Computed values

With DFT-r2SCAN, we obtain for AlCoFe6 (P4/mmm, #123) a spectral reflectance R(λ) at 450 nm of 53 %, a spectral reflectance R(λ) at 550 nm of 54 %, a spectral reflectance R(λ) at 633 nm of 56 % and a spectral reflectance R(λ) at 650 nm of 56 %. With DFT-r2SCAN, we obtain for Gd3ZrO (Pm-3m) a spectral reflectance R(λ) at 450 nm of 52 %, a spectral reflectance R(λ) at 550 nm of 55 %, a spectral reflectance R(λ) at 633 nm of 56 % and a spectral reflectance R(λ) at 650 nm of 56 %. With DFT-r2SCAN, we obtain for Rh3Zr7 (P63mc, #186) a spectral reflectance R(λ) at 450 nm of 51 %, a spectral reflectance R(λ) at 550 nm of 56 %, a spectral reflectance R(λ) at 633 nm of 59 % and a spectral reflectance R(λ) at 650 nm of 59 %. Calculations on BaInRuZn2 (P4/mmm, #123) with DFT-r2SCAN yield a spectral reflectance R(λ) at 450 nm of 30 %, a spectral reflectance R(λ) at 550 nm of 37 %, a spectral reflectance R(λ) at 633 nm of 38 % and a spectral reflectance R(λ) at 650 nm of 37 %. Calculations on InPt7Sb2 (I4/mmm, #139) with DFT-r2SCAN yield a spectral reflectance R(λ) at 450 nm of 58 %, a spectral reflectance R(λ) at 550 nm of 62 %, a spectral reflectance R(λ) at 633 nm of 66 % and a spectral reflectance R(λ) at 650 nm of 66 %. With DFT-r2SCAN, we obtain for IrTaZn (P-62m, #189) a spectral reflectance R(λ) at 450 nm of 57 %, a spectral reflectance R(λ) at 550 nm of 51 %, a spectral reflectance R(λ) at 633 nm of 53 % and a spectral reflectance R(λ) at 650 nm of 53 %. With r2SCAN+rVV10, we obtain for NbSe8Ti3 (R-3m, #166) a spectral reflectance R(λ) at 450 nm of 27 %, a spectral reflectance R(λ) at 550 nm of 26 %, a spectral reflectance R(λ) at 633 nm of 43 % and a spectral reflectance R(λ) at 650 nm of 45 %. Calculations on Ba3P2Pd9Sb (P-3m1, #164) with DFT-r2SCAN yield a spectral reflectance R(λ) at 450 nm of 37 %, a spectral reflectance R(λ) at 550 nm of 39 %, a spectral reflectance R(λ) at 633 nm of 34 % and a spectral reflectance R(λ) at 650 nm of 35 %. Calculations on Ru5V3 (Cmmm, #65) with DFT-r2SCAN yield a spectral reflectance R(λ) at 450 nm of 69 %, a spectral reflectance R(λ) at 550 nm of 68 %, a spectral reflectance R(λ) at 633 nm of 67 % and a spectral reflectance R(λ) at 650 nm of 67 %. With DFT-r2SCAN, we obtain for CuRh4Ti3 (R-3m, #166) a spectral reflectance R(λ) at 450 nm of 58 %, a spectral reflectance R(λ) at 550 nm of 52 %, a spectral reflectance R(λ) at 633 nm of 49 % and a spectral reflectance R(λ) at 650 nm of 49 %. With DFT-r2SCAN, we obtain for Au6Li5Mg (P2/m, #10) a spectral reflectance R(λ) at 450 nm of 79 %, a spectral reflectance R(λ) at 550 nm of 83 %, a spectral reflectance R(λ) at 633 nm of 80 % and a spectral reflectance R(λ) at 650 nm of 80 %. Calculations on Ag3MgZn4 (Immm, #71) with DFT-r2SCAN yield a spectral reflectance R(λ) at 450 nm of 75 %, a spectral reflectance R(λ) at 550 nm of 72 %, a spectral reflectance R(λ) at 633 nm of 77 % and a spectral reflectance R(λ) at 650 nm of 78 %. With DFT-r2SCAN, we obtain for Ga3InSr (Cmcm, #63) a spectral reflectance R(λ) at 450 nm of 57 %, a spectral reflectance R(λ) at 550 nm of 61 %, a spectral reflectance R(λ) at 633 nm of 60 % and a spectral reflectance R(λ) at 650 nm of 59 %. With DFT-r2SCAN, we obtain for Fe6IrPt (P4/mmm, #123) a spectral reflectance R(λ) at 450 nm of 52 %, a spectral reflectance R(λ) at 550 nm of 54 %, a spectral reflectance R(λ) at 633 nm of 58 % and a spectral reflectance R(λ) at 650 nm of 59 %. With DFT-r2SCAN, we obtain for Mg2MnNi2 (Immm, #71) a spectral reflectance R(λ) at 450 nm of 51 %, a spectral reflectance R(λ) at 550 nm of 57 %, a spectral reflectance R(λ) at 633 nm of 61 % and a spectral reflectance R(λ) at 650 nm of 62 %. Calculations on VCuAu2 (P4/mmm) with DFT-r2SCAN yield a spectral reflectance R(λ) at 450 nm of 60 %, a spectral reflectance R(λ) at 550 nm of 63 %, a spectral reflectance R(λ) at 633 nm of 63 % and a spectral reflectance R(λ) at 650 nm of 64 %.